DFT results

Task: estimate the vdW-DF3-opt2 result for RaBiO2Br in C2/m.
Answer: density ρ 7.50 g/cm^3 and E_hull (compound itself excluded from the hull) 36 meV/atom